{"compound": "NbPt2", "space_group": "Immm", "method": "PBEsol", "unit cell volume (Z = 2) [Å³]": 93.11}
{"compound": "Mo2FePt", "space_group": "Pmmm", "method": "r2SCAN", "unit cell volume [Å³]": 57.72, "number of formula units Z": 1, "volume per atom [Å³]": 14.43}
{"compound": "Rb2TiBrCl5", "space_group": "I4mm", "method": "PET-OMat-S+D3(BJ) (machine-learned potential)", "unit cell volume (18 atoms) [Å³]": 507.1, "volume per atom [Å³]": 28.17}
{"compound": "Bi2RuO6", "space_group": "Cm", "method": "r2SCAN+rVV10", "unit cell volume (Z = 4) [Å³]": 459.7, "volume per atom [Å³]": 12.77}
{"compound": "Ag2PaSbO6", "space_group": "R3", "method": "r2SCAN", "unit cell volume (hexagonal axes) [Å³]": 438.0, "number of atoms in the cell": 30, "volume per atom [Å³]": 14.60}
{"compound": "BaSr2Ca3Hg4", "space_group": "Pm", "method": "PBEsol", "unit cell volume [Å³]": 332.0, "number of atoms in the cell": 10}
{"compound": "V3Rh2Pt", "space_group": "P4/mmm", "method": "r2SCAN+SOC", "unit cell volume [Å³]": 81.56, "number of atoms in the cell": 6, "volume per atom [Å³]": 13.59}
{"compound": "CaMgPH", "space_group": "R-3m", "method": "HSE06", "unit cell volume (hexagonal axes, Z = 6) [Å³]": 445.1, "volume per atom [Å³]": 18.54}